DFT results

Within DFT (r2SCAN), AgCuSn2 (P-3m1) is found to have a product of resistivity and electron mean free path, averaged over directions of 10.04 10⁻¹⁶ Ω m², a ρλ figure of merit for basal-plane transport of 8.846 10⁻¹⁶ Ω m², a ρ0λ along c of 13.74 10⁻¹⁶ Ω m², a Poisson's ratio from the Hill-averaged bulk and shear moduli of 0.325, a polycrystalline longitudinal sound velocity of 3.740 km/s and an aggregate shear-wave velocity VS of 1.905 km/s. the palladium gold tin antimonide PdAuSnSb (P3m1) was studied in DFT (PBEsol), where its product of resistivity and electron mean free path, averaged over directions equals 11.54 10⁻¹⁶ Ω m², its ρλ figure of merit for basal-plane transport equals 10.22 10⁻¹⁶ Ω m², its ρ0λ along c equals 15.53 10⁻¹⁶ Ω m², its Poisson's ratio from the Hill-averaged bulk and shear moduli equals 0.370, its polycrystalline longitudinal sound velocity equals 3.714 km/s and its aggregate shear-wave velocity VS equals 1.685 km/s. hcp magnesium metal was studied in DFT (r2SCAN), where its product of resistivity and electron mean free path, averaged over directions equals 10.50 10⁻¹⁶ Ω m², its ρλ figure of merit for basal-plane transport equals 10.94 10⁻¹⁶ Ω m², its ρ0λ along c equals 9.726 10⁻¹⁶ Ω m², its Poisson's ratio from the Hill-averaged bulk and shear moduli equals 0.261, its polycrystalline longitudinal sound velocity equals 6.245 km/s and its aggregate shear-wave velocity VS equals 3.550 km/s. In experiments on Mg (P63/mmc), the Poisson's ratio is 0.28 (polycrystal, 293 K), the longitudinal speed of sound is 5700 m/s (hcp, 293 K) and the transverse speed of sound is 3.05 km/s (drawn, annealed). LaCu₂ intermetallic (P6/mmm) was studied in DFT (PBEsol), where its product of resistivity and electron mean free path, averaged over directions equals 10.98 10⁻¹⁶ Ω m², its ρλ figure of merit for basal-plane transport equals 9.510 10⁻¹⁶ Ω m², its ρ0λ along c equals 15.88 10⁻¹⁶ Ω m², its Poisson's ratio from the Hill-averaged bulk and shear moduli equals 0.378, its polycrystalline longitudinal sound velocity equals 3.717 km/s and its aggregate shear-wave velocity VS equals 1.645 km/s. face-centered cubic potassium metal was studied in DFT (PBE), where its product of resistivity and electron mean free path, averaged over directions equals 20.15 10⁻¹⁶ Ω m². RhCuIn2 (P4/mmm) was studied in DFT (PBEsol), where its product of resistivity and electron mean free path, averaged over directions equals 11.29 10⁻¹⁶ Ω m², its ρλ figure of merit for basal-plane transport equals 13.09 10⁻¹⁶ Ω m², its ρ0λ along c equals 8.856 10⁻¹⁶ Ω m² and its Poisson's ratio from the Hill-averaged bulk and shear moduli equals 0.403. HfZrCN (P3m1) was studied in DFT (r2SCAN), where its product of resistivity and electron mean free path, averaged over directions equals 14.41 10⁻¹⁶ Ω m², its ρλ figure of merit for basal-plane transport equals 22.59 10⁻¹⁶ Ω m², its ρ0λ along c equals 8.354 10⁻¹⁶ Ω m², its Poisson's ratio from the Hill-averaged bulk and shear moduli equals 0.243, its polycrystalline longitudinal sound velocity equals 6.701 km/s and its aggregate shear-wave velocity VS equals 3.903 km/s. WGeV (I4mm) was studied in DFT (PBEsol), where its product of resistivity and electron mean free path, averaged over directions equals 7.883 10⁻¹⁶ Ω m², its ρλ figure of merit for basal-plane transport equals 9.820 10⁻¹⁶ Ω m², its ρ0λ along c equals 5.653 10⁻¹⁶ Ω m², its Poisson's ratio from the Hill-averaged bulk and shear moduli equals 0.325, its polycrystalline longitudinal sound velocity equals 5.346 km/s and its aggregate shear-wave velocity VS equals 2.724 km/s. Within DFT (PBEsol), WNbMo₂ intermetallic (Fm-3m) is found to have a product of resistivity and electron mean free path, averaged over directions of 7.051 10⁻¹⁶ Ω m², a Poisson's ratio from the Hill-averaged bulk and shear moduli of 0.306, a polycrystalline longitudinal sound velocity of 5.894 km/s, an aggregate shear-wave velocity VS of 3.117 km/s and a ΘD (elastic) of 412.8 K. Within DFT (r2SCAN), stumpflite (PtSb) is found to have a product of resistivity and electron mean free path, averaged over directions of 10.85 10⁻¹⁶ Ω m², a ρλ figure of merit for basal-plane transport of 10.67 10⁻¹⁶ Ω m², a ρ0λ along c of 11.21 10⁻¹⁶ Ω m², a Poisson's ratio from the Hill-averaged bulk and shear moduli of 0.385, a polycrystalline longitudinal sound velocity of 3.821 km/s and an aggregate shear-wave velocity VS of 1.655 km/s. Within DFT (r2SCAN), RuIrCuAl intermetallic (P4mm) is found to have a product of resistivity and electron mean free path, averaged over directions of 10.04 10⁻¹⁶ Ω m², a ρλ figure of merit for basal-plane transport of 7.812 10⁻¹⁶ Ω m², a ρ0λ along c of 23.37 10⁻¹⁶ Ω m², a Poisson's ratio from the Hill-averaged bulk and shear moduli of 0.305, a polycrystalline longitudinal sound velocity of 5.534 km/s and an aggregate shear-wave velocity VS of 2.929 km/s. Within DFT (PBEsol), NiRuAl₂ intermetallic (P4/mmm) is found to have a product of resistivity and electron mean free path, averaged over directions of 12.17 10⁻¹⁶ Ω m², a ρλ figure of merit for basal-plane transport of 10.57 10⁻¹⁶ Ω m², a ρ0λ along c of 17.50 10⁻¹⁶ Ω m², a Poisson's ratio from the Hill-averaged bulk and shear moduli of 0.262, a polycrystalline longitudinal sound velocity of 6.897 km/s and an aggregate shear-wave velocity VS of 3.916 km/s. the hafnium molybdenum nitride HfMoN (P3m1) was studied in DFT (PBEsol), where its product of resistivity and electron mean free path, averaged over directions equals 14.27 10⁻¹⁶ Ω m², its ρλ figure of merit for basal-plane transport equals 14.20 10⁻¹⁶ Ω m², its ρ0λ along c equals 14.41 10⁻¹⁶ Ω m², its Poisson's ratio from the Hill-averaged bulk and shear moduli equals 0.273, its polycrystalline longitudinal sound velocity equals 5.880 km/s and its aggregate shear-wave velocity VS equals 3.287 km/s. TiAgPt₂ intermetallic (P-6m2) was studied in DFT (PBEsol), where its product of resistivity and electron mean free path, averaged over directions equals 8.103 10⁻¹⁶ Ω m², its ρλ figure of merit for basal-plane transport equals 5.852 10⁻¹⁶ Ω m², its ρ0λ along c equals 35.12 10⁻¹⁶ Ω m², its Poisson's ratio from the Hill-averaged bulk and shear moduli equals 0.366, its polycrystalline longitudinal sound velocity equals 4.179 km/s and its aggregate shear-wave velocity VS equals 1.922 km/s. TiTaAl₂ intermetallic (P4/mmm) was studied in DFT (r2SCAN), where its product of resistivity and electron mean free path, averaged over directions equals 10.38 10⁻¹⁶ Ω m², its ρλ figure of merit for basal-plane transport equals 9.895 10⁻¹⁶ Ω m², its ρ0λ along c equals 11.51 10⁻¹⁶ Ω m², its Poisson's ratio from the Hill-averaged bulk and shear moduli equals 0.263, its polycrystalline longitudinal sound velocity equals 5.892 km/s and its aggregate shear-wave velocity VS equals 3.340 km/s. TiAgAl₂ intermetallic (P-6m2) was studied in DFT (PBEsol), where its product of resistivity and electron mean free path, averaged over directions equals 17.12 10⁻¹⁶ Ω m², its ρλ figure of merit for basal-plane transport equals 13.02 10⁻¹⁶ Ω m², its ρ0λ along c equals 46.13 10⁻¹⁶ Ω m², its Poisson's ratio from the Hill-averaged bulk and shear moduli equals 0.264, its polycrystalline longitudinal sound velocity equals 6.089 km/s and its aggregate shear-wave velocity VS equals 3.450 km/s. the tantalum molybdenum carbide TaMoC₂ (P-3m1) was studied in DFT (PBEsol), where its product of resistivity and electron mean free path, averaged over directions equals 8.985 10⁻¹⁶ Ω m², its ρλ figure of merit for basal-plane transport equals 8.841 10⁻¹⁶ Ω m², its ρ0λ along c equals 9.286 10⁻¹⁶ Ω m², its Poisson's ratio from the Hill-averaged bulk and shear moduli equals 0.246, its polycrystalline longitudinal sound velocity equals 7.278 km/s and its aggregate shear-wave velocity VS equals 4.225 km/s. Within DFT (PBEsol), MoRuRhAl intermetallic (P4mm) is found to have a product of resistivity and electron mean free path, averaged over directions of 7.861 10⁻¹⁶ Ω m², a ρλ figure of merit for basal-plane transport of 7.306 10⁻¹⁶ Ω m², a ρ0λ along c of 9.269 10⁻¹⁶ Ω m², a Poisson's ratio from the Hill-averaged bulk and shear moduli of 0.285, a polycrystalline longitudinal sound velocity of 6.551 km/s and an aggregate shear-wave velocity VS of 3.591 km/s. PdCuSn₂ intermetallic (P-3m1) was studied in DFT (r2SCAN), where its product of resistivity and electron mean free path, averaged over directions equals 10.36 10⁻¹⁶ Ω m², its ρλ figure of merit for basal-plane transport equals 9.418 10⁻¹⁶ Ω m², its ρ0λ along c equals 12.96 10⁻¹⁶ Ω m², its Poisson's ratio from the Hill-averaged bulk and shear moduli equals 0.346, its polycrystalline longitudinal sound velocity equals 4.133 km/s and its aggregate shear-wave velocity VS equals 2.003 km/s. Ti₃CN (R3m) was studied in DFT (PBEsol), where its product of resistivity and electron mean free path, averaged over directions equals 14.03 10⁻¹⁶ Ω m², its ρλ figure of merit for basal-plane transport equals 13.03 10⁻¹⁶ Ω m² and its ρ0λ along c equals 16.57 10⁻¹⁶ Ω m². the tungsten vanadium carbide WVC₂ (P-3m1) was studied in DFT (r2SCAN), where its product of resistivity and electron mean free path, averaged over directions equals 8.044 10⁻¹⁶ Ω m², its ρλ figure of merit for basal-plane transport equals 8.068 10⁻¹⁶ Ω m², its ρ0λ along c equals 7.995 10⁻¹⁶ Ω m², its Poisson's ratio from the Hill-averaged bulk and shear moduli equals 0.237, its polycrystalline longitudinal sound velocity equals 7.600 km/s and its aggregate shear-wave velocity VS equals 4.462 km/s. Ru2RhPt (I4/mmm) was studied in DFT (r2SCAN), where its product of resistivity and electron mean free path, averaged over directions equals 3.892 10⁻¹⁶ Ω m², its ρλ figure of merit for basal-plane transport equals 3.973 10⁻¹⁶ Ω m², its ρ0λ along c equals 3.740 10⁻¹⁶ Ω m², its Poisson's ratio from the Hill-averaged bulk and shear moduli equals 0.252, its polycrystalline longitudinal sound velocity equals 6.099 km/s and its aggregate shear-wave velocity VS equals 3.510 km/s. TaRhCo2 (P4/mmm) was studied in DFT (r2SCAN), where its product of resistivity and electron mean free path, averaged over directions equals 10.85 10⁻¹⁶ Ω m², its ρλ figure of merit for basal-plane transport equals 11.19 10⁻¹⁶ Ω m², its ρ0λ along c equals 10.23 10⁻¹⁶ Ω m², its Poisson's ratio from the Hill-averaged bulk and shear moduli equals 0.263, its polycrystalline longitudinal sound velocity equals 6.032 km/s and its aggregate shear-wave velocity VS equals 3.422 km/s. TiAgRu2 (I-4m2) was studied in DFT (PBEsol), where its product of resistivity and electron mean free path, averaged over directions equals 11.40 10⁻¹⁶ Ω m², its ρλ figure of merit for basal-plane transport equals 9.789 10⁻¹⁶ Ω m², its ρ0λ along c equals 16.97 10⁻¹⁶ Ω m² and its Poisson's ratio from the Hill-averaged bulk and shear moduli equals 0.321. Within DFT (PBEsol), CsCl-type titanium monoaluminide (at the lattice parameters of TiMo) is found to have a product of resistivity and electron mean free path, averaged over directions of 8.209 10⁻¹⁶ Ω m². the molybdenum vanadium carbide MoVC (P3m1) (at the lattice parameters of TaVC) was studied in DFT (PBEsol), where its product of resistivity and electron mean free path, averaged over directions equals 9.909 10⁻¹⁶ Ω m², its ρλ figure of merit for basal-plane transport equals 10.95 10⁻¹⁶ Ω m², its ρ0λ along c equals 8.332 10⁻¹⁶ Ω m², its Poisson's ratio from the Hill-averaged bulk and shear moduli equals 0.216, its polycrystalline longitudinal sound velocity equals 7.000 km/s and its aggregate shear-wave velocity VS equals 4.214 km/s. TiTaW₂ intermetallic (P4/mmm) was studied in DFT (r2SCAN), where its product of resistivity and electron mean free path, averaged over directions equals 4.797 10⁻¹⁶ Ω m², its ρλ figure of merit for basal-plane transport equals 4.887 10⁻¹⁶ Ω m², its ρ0λ along c equals 4.626 10⁻¹⁶ Ω m², its Poisson's ratio from the Hill-averaged bulk and shear moduli equals 0.370, its polycrystalline longitudinal sound velocity equals 4.569 km/s and its aggregate shear-wave velocity VS equals 2.075 km/s. Within DFT (r2SCAN), the tantalum tungsten nitride TaWN (P3m1) is found to have a product of resistivity and electron mean free path, averaged over directions of 6.469 10⁻¹⁶ Ω m², a ρλ figure of merit for basal-plane transport of 6.985 10⁻¹⁶ Ω m², a ρ0λ along c of 5.636 10⁻¹⁶ Ω m², a Poisson's ratio from the Hill-averaged bulk and shear moduli of 0.389, a polycrystalline longitudinal sound velocity of 5.062 km/s and an aggregate shear-wave velocity VS of 2.155 km/s. Within DFT (PBEsol), NbMo (P4/mmm) (3 + 3 superlattice) is found to have a product of resistivity and electron mean free path, averaged over directions of 7.313 10⁻¹⁶ Ω m², a ρλ figure of merit for basal-plane transport of 6.701 10⁻¹⁶ Ω m², a ρ0λ along c of 8.947 10⁻¹⁶ Ω m², a Poisson's ratio from the Hill-averaged bulk and shear moduli of 0.336, a polycrystalline longitudinal sound velocity of 5.960 km/s and an aggregate shear-wave velocity VS of 2.963 km/s. Within DFT (PBEsol), RuIrAgCu (P3m1) is found to have a product of resistivity and electron mean free path, averaged over directions of 7.294 10⁻¹⁶ Ω m², a ρλ figure of merit for basal-plane transport of 5.911 10⁻¹⁶ Ω m², a ρ0λ along c of 13.71 10⁻¹⁶ Ω m², a Poisson's ratio from the Hill-averaged bulk and shear moduli of 0.321, a polycrystalline longitudinal sound velocity of 4.953 km/s and an aggregate shear-wave velocity VS of 2.542 km/s. Within DFT (PBEsol), rubidium hyperoxide (I4/mmm) is found to have a product of resistivity and electron mean free path, averaged over directions of 13.44 10⁻¹⁶ Ω m², a ρλ figure of merit for basal-plane transport of 22.60 10⁻¹⁶ Ω m², a ρ0λ along c of 7.424 10⁻¹⁶ Ω m² and a Poisson's ratio from the Hill-averaged bulk and shear moduli of 0.363. CoNiSn2 (P4/mmm) was studied in DFT (PBEsol), where its product of resistivity and electron mean free path, averaged over directions equals 10.96 10⁻¹⁶ Ω m², its ρλ figure of merit for basal-plane transport equals 10.10 10⁻¹⁶ Ω m², its ρ0λ along c equals 13.21 10⁻¹⁶ Ω m², its Poisson's ratio from the Hill-averaged bulk and shear moduli equals 0.423, its polycrystalline longitudinal sound velocity equals 4.147 km/s and its aggregate shear-wave velocity VS equals 1.511 km/s.